DFT results

[r2SCAN+rVV10 shifted to the HSE06 gap] RbPmTe4 in P4/nbm: zero-frequency electronic refractive index = 2.97, high-frequency dielectric constant ε∞ = 8.79, refractive index at a wavelength of 589 nm = 4.01, birefringence in the long-wavelength limit = 0.818, optical birefringence at 589 nm = 1.884, direct absorption edge (α = 1 μm⁻¹) = 1.90 eV
[r2SCAN+rVV10 shifted to the HSE06 gap] K4 Se4 Si1 in P42/nmc: zero-frequency electronic refractive index = 1.96, high-frequency dielectric constant ε∞ = 3.86, refractive index at a wavelength of 589 nm = 2.04, birefringence in the long-wavelength limit = 0.013, optical birefringence at 589 nm = 0.015, Abbe's number = 17
[r2SCAN+U shifted to the HSE06 gap] SrCaFe2O5 in Pna21: zero-frequency electronic refractive index = 2.03, high-frequency dielectric constant ε∞ = 4.13, refractive index at a wavelength of 589 nm = 2.11, birefringence in the long-wavelength limit = 0.037, optical birefringence at 589 nm = 0.041, Abbe's number = 18
[r2SCAN shifted to the HSE06 gap] Cu1 N1 Sr1 in Pnma: zero-frequency electronic refractive index = 2.75, high-frequency dielectric constant ε∞ = 7.57, refractive index at a wavelength of 589 nm = 3.30, birefringence in the long-wavelength limit = 0.186, optical birefringence at 589 nm = 0.882, direct absorption edge (α = 1 μm⁻¹) = 1.24 eV
[r2SCAN+rVV10 shifted to the HSE06 gap] Ba2 Mn1 Se2 Te1 in Pnma: zero-frequency electronic refractive index = 2.40, high-frequency dielectric constant ε∞ = 5.77, refractive index at a wavelength of 589 nm = 2.59, birefringence in the long-wavelength limit = 0.052, optical birefringence at 589 nm = 0.090, direct absorption edge (α = 1 μm⁻¹) = 2.82 eV
[r2SCAN shifted to the HSE06 gap] LiBi2TaS6 in R3: zero-frequency electronic refractive index = 3.19, high-frequency dielectric constant ε∞ = 10.2, refractive index at a wavelength of 589 nm = 4.25, birefringence in the long-wavelength limit = 0.258, optical birefringence at 589 nm = 0.575, direct absorption edge (α = 1 μm⁻¹) = 1.93 eV
[r2SCAN shifted to the HSE06 gap] Li3CmS3 in R-3: zero-frequency electronic refractive index = 2.14, high-frequency dielectric constant ε∞ = 4.58, refractive index at a wavelength of 589 nm = 2.22, birefringence in the long-wavelength limit = 0.015, optical birefringence at 589 nm = 0.016, Abbe's number = 19
[r2SCAN+rVV10 shifted to the HSE06 gap] Ag1 Au1 Br2 Cl2 in C2/c: zero-frequency electronic refractive index = 2.43, high-frequency dielectric constant ε∞ = 5.89, refractive index at a wavelength of 589 nm = 3.11, birefringence in the long-wavelength limit = 0.331, optical birefringence at 589 nm = 0.627, direct absorption edge (α = 1 μm⁻¹) = 1.96 eV
[r2SCAN shifted to the HSE06 gap] BaSO4 (barium sulphate) in P21/c: zero-frequency electronic refractive index = 1.64, high-frequency dielectric constant ε∞ = 2.69, refractive index at a wavelength of 589 nm = 1.65, birefringence in the long-wavelength limit = 0.027, optical birefringence at 589 nm = 0.028, Abbe's number = 77; vs measured: BaSO4 (barite, Pnma): refractive index 1.636 (at 589 nm, single value), size of the birefringence 0.012 (at 589 nm, approximate value)
[r2SCAN+rVV10 shifted to the HSE06 gap] C16H15FO4 in P-1: zero-frequency electronic refractive index = 1.77, high-frequency dielectric constant ε∞ = 3.12, refractive index at a wavelength of 589 nm = 1.84, birefringence in the long-wavelength limit = 0.398, optical birefringence at 589 nm = 0.524, Abbe's number = 11
[r2SCAN+rVV10 shifted to the HSE06 gap] C12H18O4 in P-1: zero-frequency electronic refractive index = 1.59, high-frequency dielectric constant ε∞ = 2.53, refractive index at a wavelength of 589 nm = 1.60, birefringence in the long-wavelength limit = 0.053, optical birefringence at 589 nm = 0.055, Abbe's number = 67
[r2SCAN shifted to the HSE06 gap] BaLuGe4N7 in P63mc: zero-frequency electronic refractive index = 2.27, high-frequency dielectric constant ε∞ = 5.15, refractive index at a wavelength of 589 nm = 2.34, birefringence in the long-wavelength limit = 0.019, optical birefringence at 589 nm = 0.025, Abbe's number = 24
[r2SCAN+U shifted to the HSE06 gap] C2 Cr1 K1 O6 in R-3: zero-frequency electronic refractive index = 1.71, high-frequency dielectric constant ε∞ = 2.93, refractive index at a wavelength of 589 nm = 1.74, birefringence in the long-wavelength limit = 0.224, optical birefringence at 589 nm = 0.243, Abbe's number = 35
[r2SCAN shifted to the HSE06 gap] Eu2SiS4 (europium(II) thiosilicate) in P21/m: zero-frequency electronic refractive index = 2.27, high-frequency dielectric constant ε∞ = 5.14, refractive index at a wavelength of 589 nm = 2.57, birefringence in the long-wavelength limit = 0.127, optical birefringence at 589 nm = 0.381, direct absorption edge (α = 1 μm⁻¹) = 2.08 eV
[r2SCAN shifted to the HSE06 gap] Be1 N4 Sr1 Zr2 in Cmcm: zero-frequency electronic refractive index = 2.70, high-frequency dielectric constant ε∞ = 7.30, refractive index at a wavelength of 589 nm = 3.01, birefringence in the long-wavelength limit = 0.116, optical birefringence at 589 nm = 0.334, direct absorption edge (α = 1 μm⁻¹) = 2.23 eV
[r2SCAN shifted to the HSE06 gap] RbAlO2 in Fd-3m: zero-frequency electronic refractive index = 1.61, high-frequency dielectric constant ε∞ = 2.60, refractive index at a wavelength of 589 nm = 1.63, Abbe's number = 56, direct absorption edge (α = 1 μm⁻¹) = 6.39 eV, calculated absorption onset energy minus bandgap = 1.30 eV